According to DFT-r2SCAN, Mn₅C₃ in I4/mcm, #140 (using the Mn₅B₃ cell parameters) (remark: doubtful: a control may not isolate what it is meant to, or may not be quite as described) has a magnetic moment of 1.41 μB per atom. At the DFT-PBEsol level, BeMn2O3 in Imm2 (remark: not the ground state) shows a magnetic moment of 1.67 μB per atom. According to r²SCAN+U, TlMnNpCl6 in P-31c has a magnetic moment of 0.00 μB per atom. According to DFT-r2SCAN, Ta₅N₆ in P6₃/mcm, #193 has a magnetic moment of 0.00 μB per atom. According to DFT-HSE06, HfTiSn₂O₆ in R3, #146 has a magnetic moment of 0.00 μB per atom. At the r²SCAN+rVV10 level, MnSe in P4/nmm, #129 shows a magnetic moment of 0.00 μB per atom. At the r²SCAN+rVV10 level, TlBi₄S₇ in P3̄m1, #164 shows a magnetic moment of 0.00 μB per atom. According to AM05, CdAg₂VS₄ in I4̄, #82 has a magnetic moment of 0.13 μB per atom. In the lab, unstrained FeV (CuZn type, Pm-3m) shows a saturation moment per atom of 0.49 μB (0 K, ordered state). According to rSCAN, CsCl-type FeV (ε_biax = -3% in the (001) plane) (remark: doubtful) has a magnetic moment of 0.41 μB per atom. According to r²SCAN+rVV10, BaDyAgTe₃ in Cmcm, #63 (remark: 4f moments left out) has a magnetic moment of 0.00 μB per atom. According to DFT-r2SCAN, CsCr₅Se₈ in C2/m, #12 has a magnetic moment of 1.07 μB per atom. According to DFT-r2SCAN, Hf₂CrRh in P4/mmm, #123 has a magnetic moment of 0.26 μB per atom. At the DFT-PBEsol level, Fe₃Co₃PdNi₅ in Pmm2, #25 (under 4 GPa) shows a magnetic moment of 1.38 μB per atom. According to DFT-r2SCAN, Na6ZnF12 in R-3 has a magnetic moment of 0.21 μB per atom. At the DFT-r2SCAN level, CoNiGeAs in Pmn21 shows a magnetic moment of 0.16 μB per atom. According to r²SCAN+U, MoBO₃ in P6₃22, #182 has a magnetic moment of 0.00 μB per atom.